Zn$_2$AgCu$_5$ [Amm2, orthorhombic] / r2SCAN / plasma frequency 8.06 eV / rms band velocity at the Fermi level 10.9 ×10⁵ m/s / ρ$_{0λ}$ product 8.67 ×10⁻¹⁶ Ω m² / smallest principal plasma frequency 7.40 eV / maximum plasma energy ħω_p 9.10 eV / ρλ product along the best axis 6.95 ×10⁻¹⁶ Ω m²
La2Cu2Zn15 [R-3m] / r2SCAN / plasma frequency 3.65 eV / rms band velocity at the Fermi level 4.49 ×10⁵ m/s / ρ$_{0λ}$ product 18.3 ×10⁻¹⁶ Ω m² / smallest principal plasma frequency 3.51 eV / maximum plasma energy ħω_p 3.90 eV / ρλ product along the best axis 16.3 ×10⁻¹⁶ Ω m²
Pd$_2$YLa$_2$ [P4/mbm, tetragonal] / r2SCAN / plasma frequency 2.66 eV / rms band velocity at the Fermi level 2.68 ×10⁵ m/s / ρ$_{0λ}$ product 20.7 ×10⁻¹⁶ Ω m² / smallest principal plasma frequency 2.43 eV / maximum plasma energy ħω_p 3.05 eV / ρλ product along the best axis 16.5 ×10⁻¹⁶ Ω m²
HfScSi$_2$ [Amm2, orthorhombic] / r2SCAN / plasma frequency 3.52 eV / rms band velocity at the Fermi level 4.75 ×10⁵ m/s / ρ$_{0λ}$ product 19.2 ×10⁻¹⁶ Ω m² / smallest principal plasma frequency 2.73 eV / maximum plasma energy ħω_p 4.59 eV / ρλ product along the best axis 11.3 ×10⁻¹⁶ Ω m²
PdSr$_2$Ge$_2$ [C2/m, monoclinic] / r2SCAN / plasma frequency 2.65 eV / rms band velocity at the Fermi level 3.70 ×10⁵ m/s / ρ$_{0λ}$ product 29.3 ×10⁻¹⁶ Ω m² / smallest principal plasma frequency 1.12 eV / maximum plasma energy ħω_p 3.47 eV / ρλ product along the best axis 18.0 ×10⁻¹⁶ Ω m²
Zn$_5$Cu$_6$Mn [Immm, orthorhombic] / r2SCAN / plasma frequency 7.20 eV / rms band velocity at the Fermi level 9.77 ×10⁵ m/s / ρ$_{0λ}$ product 9.86 ×10⁻¹⁶ Ω m² / smallest principal plasma frequency 6.61 eV / maximum plasma energy ħω_p 7.61 eV / ρλ product along the best axis 8.72 ×10⁻¹⁶ Ω m²
Cu$_3$LaSr [Cmcm, orthorhombic] / r2SCAN / plasma frequency 3.70 eV / rms band velocity at the Fermi level 4.28 ×10⁵ m/s / ρ$_{0λ}$ product 17.3 ×10⁻¹⁶ Ω m² / smallest principal plasma frequency 3.34 eV / maximum plasma energy ħω_p 4.28 eV / ρλ product along the best axis 13.4 ×10⁻¹⁶ Ω m²
ordered W$_{0.1875}$Mo$_{0.8125}$ [Amm2, orthorhombic] / r2SCAN / plasma frequency 7.19 eV / rms band velocity at the Fermi level 7.85 ×10⁵ m/s / ρ$_{0λ}$ product 8.34 ×10⁻¹⁶ Ω m² / smallest principal plasma frequency 7.18 eV / maximum plasma energy ħω_p 7.20 eV / ρλ product along the best axis 8.28 ×10⁻¹⁶ Ω m²
CuCaP [I4$_1$md, tetragonal] / r2SCAN / plasma frequency 1.82 eV / rms band velocity at the Fermi level 2.89 ×10⁵ m/s / ρ$_{0λ}$ product 44.9 ×10⁻¹⁶ Ω m² / smallest principal plasma frequency 1.67 eV / maximum plasma energy ħω_p 1.89 eV / ρλ product along the best axis 39.1 ×10⁻¹⁶ Ω m²
GaInBa [P-6m2, hexagonal] / r2SCAN / plasma frequency 3.02 eV / rms band velocity at the Fermi level 4.69 ×10⁵ m/s / ρ$_{0λ}$ product 28.4 ×10⁻¹⁶ Ω m² / smallest principal plasma frequency 1.75 eV / maximum plasma energy ħω_p 3.49 eV / ρλ product along the best axis 22.1 ×10⁻¹⁶ Ω m²
AlCu$_2$Y$_2$ [P4/mbm, tetragonal] / r2SCAN / plasma frequency 4.06 eV / rms band velocity at the Fermi level 4.09 ×10⁵ m/s / ρ$_{0λ}$ product 13.1 ×10⁻¹⁶ Ω m² / smallest principal plasma frequency 3.59 eV / maximum plasma energy ħω_p 4.86 eV / ρλ product along the best axis 9.32 ×10⁻¹⁶ Ω m²
Cu$_2$MgSrSi$_2$ [P-3m1, trigonal] / r2SCAN / plasma frequency 4.74 eV / rms band velocity at the Fermi level 6.36 ×10⁵ m/s / ρ$_{0λ}$ product 14.6 ×10⁻¹⁶ Ω m² / smallest principal plasma frequency 4.01 eV / maximum plasma energy ħω_p 5.07 eV / ρλ product along the best axis 13.1 ×10⁻¹⁶ Ω m²
Mo2MnFe3 [P63/mmc] / r2SCAN / plasma frequency 2.66 eV / rms band velocity at the Fermi level 2.11 ×10⁵ m/s / ρ$_{0λ}$ product 15.9 ×10⁻¹⁶ Ω m² / smallest principal plasma frequency 2.12 eV / maximum plasma energy ħω_p 2.89 eV / ρλ product along the best axis 13.5 ×10⁻¹⁶ Ω m²
AlPtRuFe [F-43m, cubic] / r2SCAN / plasma frequency 4.38 eV / rms band velocity at the Fermi level 5.44 ×10⁵ m/s / ρ$_{0λ}$ product 18.6 ×10⁻¹⁶ Ω m² / charge-current spin polarization P$_j$ 75 %
La3IrAl3Si2 [P-62m] / r2SCAN / plasma frequency 2.54 eV / rms band velocity at the Fermi level 4.30 ×10⁵ m/s / ρ$_{0λ}$ product 33.4 ×10⁻¹⁶ Ω m² / smallest principal plasma frequency 2.26 eV / maximum plasma energy ħω_p 3.04 eV / ρλ product along the best axis 21.4 ×10⁻¹⁶ Ω m²
Pt$_2$Ca$_6$O [P2$_1$/c, monoclinic] / r2SCAN / plasma frequency 2.05 eV / rms band velocity at the Fermi level 3.43 ×10⁵ m/s / ρ$_{0λ}$ product 43.0 ×10⁻¹⁶ Ω m² / smallest principal plasma frequency 1.88 eV / maximum plasma energy ħω_p 2.36 eV / ρλ product along the best axis 33.1 ×10⁻¹⁶ Ω m²
GaCoGe$_2$ [Cmcm, orthorhombic] / r2SCAN / plasma frequency 3.52 eV / rms band velocity at the Fermi level 4.66 ×10⁵ m/s / ρ$_{0λ}$ product 21.8 ×10⁻¹⁶ Ω m² / smallest principal plasma frequency 2.66 eV / maximum plasma energy ħω_p 3.97 eV / ρλ product along the best axis 19.1 ×10⁻¹⁶ Ω m²
Ba2Pd6BAs [R-3m] / r2SCAN / plasma frequency 2.45 eV / rms band velocity at the Fermi level 3.22 ×10⁵ m/s / ρ$_{0λ}$ product 29.1 ×10⁻¹⁶ Ω m²
Mg$_7$Sc$_6$ [R-3m, rhombohedral] / r2SCAN / plasma frequency 2.98 eV / rms band velocity at the Fermi level 2.62 ×10⁵ m/s / ρ$_{0λ}$ product 15.4 ×10⁻¹⁶ Ω m² / smallest principal plasma frequency 2.49 eV / maximum plasma energy ħω_p 3.20 eV / ρλ product along the best axis 13.3 ×10⁻¹⁶ Ω m²
In$_4$CuBiSe$_8$ [R3m, rhombohedral] / r2SCAN+rVV10 / plasma frequency 0.29 eV / rms band velocity at the Fermi level 1.99 ×10⁵ m/s
VTa$_5$Sb$_2$ [P-4m2, tetragonal] / r2SCAN / plasma frequency 2.31 eV / rms band velocity at the Fermi level 3.34 ×10⁵ m/s / ρ$_{0λ}$ product 32.4 ×10⁻¹⁶ Ω m² / smallest principal plasma frequency 2.24 eV / maximum plasma energy ħω_p 2.34 eV / ρλ product along the best axis 32.2 ×10⁻¹⁶ Ω m²
Ca4ScNb3N8 [R-3m] / r2SCAN / plasma frequency 3.90 eV / rms band velocity at the Fermi level 5.72 ×10⁵ m/s / ρ$_{0λ}$ product 19.3 ×10⁻¹⁶ Ω m² / smallest principal plasma frequency 3.39 eV / maximum plasma energy ħω_p 4.13 eV / ρλ product along the best axis 17.7 ×10⁻¹⁶ Ω m²
Rh$_4$ScCa [F-43m, cubic] / r2SCAN / plasma frequency 4.64 eV / rms band velocity at the Fermi level 4.74 ×10⁵ m/s / ρ$_{0λ}$ product 11.4 ×10⁻¹⁶ Ω m²
La3Se4 [I-43d] / r2SCAN+rVV10 / plasma frequency 2.06 eV / rms band velocity at the Fermi level 2.04 ×10⁵ m/s / ρ$_{0λ}$ product 25.4 ×10⁻¹⁶ Ω m²